Within r2SCANh, CuTa3O8 (C2/c) is found to have a net moment per formula unit of 0.00 μB.
Within r2SCAN, KSrFe3O6 (C2221, orthorhombic) is found to have a magnetic moment of 0.00 μB per formula unit.
Within HSE06, MnRuSn4 (I422) (remark: other calculations of this phase find no net moment) is found to have a net magnetic moment per formula unit of 3.79 μB.
Mg2Hf3O8 (P4332, cubic) was studied in r2SCAN0, where its total spin moment equals 0.00 μB per formula unit.
ZrAu3 (Pmmn, orthorhombic) was studied in PBEsol, where its magnetic moment per formula unit equals 0.00 μB.
Within r2SCAN+U, CoFe2F6 (P42/mnm, tetragonal) is found to have a total spin moment per formula unit of 0.00 μB.
Within r2SCAN, Na2PtO2 (Immm, orthorhombic) is found to have a net magnetic moment of 0.00 μB per formula unit.
Eu4As2O (I4/mmm, tetragonal) was studied in r2SCAN, where its magnetic moment equals 28.0 μB/formula unit.
Within r2SCAN, Pm2SiO4Se (Pbcm, orthorhombic) (remark: 4f moments left out) is found to have a net magnetic moment of 0.00 μB per formula unit.
Within HSE06, HBO2 (Pmn21, orthorhombic) is found to have a total magnetic moment of 0.00 μB/formula unit.
Within LDA, RhCo3 (P-6m2) is found to have a total spin moment per formula unit of 5.25 μB.
BiInS3 (P21/m, monoclinic) was studied in vdW-DF-cx, where its magnetic moment equals 0.00 μB/formula unit.
Within r2SCAN, BeCoO3 (R3m, rhombohedral) is found to have a magnetic moment per formula unit of 1.0 μB.
MoReTe4 (P-6m2, hexagonal) was studied in LDA, where its total spin moment equals 0.00 μB per formula unit.
K2Mg(SeO3)2 (R-3m, rhombohedral) was studied in HSE06, where its total magnetic moment per formula unit equals 0.00 μB.
LuAl3O6 (R3) was studied in r2SCAN, where its total magnetic moment equals 0.00 μB per formula unit.
Within PBEsol, NaLiCu2O4 (P-1, triclinic) is found to have a net moment per formula unit of 0.00 μB.
BaY2ReIrH12 (R3m, rhombohedral) was studied in r2SCAN, where its magnetic moment per formula unit equals 0.00 μB.
Within r2SCAN, Co11PdGa24 (I4/mmm) is found to have a net magnetic moment of 1.02 μB/formula unit.
MnPtGe (P63/mmc) was studied in LDA, where its total spin moment equals 3.10 μB/formula unit.
Within r2SCAN+rVV10, BaSi2O2N2 (Pbcn, orthorhombic) is found to have a magnetic moment of 0.00 μB/formula unit.
MnHfBr6 (R-3, rhombohedral) was studied in r2SCAN, where its total magnetic moment per formula unit equals 0.00 μB.
Within r2SCAN, Pb3ZnO4 (I-43m, cubic) is found to have a total spin moment per formula unit of 0.00 μB.
Within r2SCAN, Ba6Rh2Ag (P-31m, trigonal) (remark: the magnetic order is undecided) is found to have a magnetic moment of 0.43 μB per formula unit.
Mo19Si5 (Pmmm) was studied in r2SCAN, where its net magnetic moment equals 0.00 μB per formula unit.
Within r2SCAN, Hf2Ta2C3 (R-3m, rhombohedral) is found to have a net moment of 0.00 μB/formula unit.
Within r2SCAN, Co3C (Pnma, orthorhombic) is found to have a total spin moment per formula unit of 3.75 μB.
Within r2SCAN, PdPt4Ni3 (I4/mmm, tetragonal) (remark: another spin order may be lower) is found to have a net magnetic moment of 4.69 μB/formula unit.
Within HSEsol, BaGe2O5 (Cmce, orthorhombic) is found to have a net moment of 0.00 μB per formula unit.
Within LDA (VWN), HfVTe4 (P2/m) is found to have a magnetic moment per formula unit of 1.21 μB.
Within r2SCAN+rVV10, NiAgCu3 (R3m, rhombohedral) is found to have a total magnetic moment of 0.41 μB/formula unit.
Within HSE06, ZrSe2 (I41/amd) is found to have a net magnetic moment of 0.00 μB/formula unit.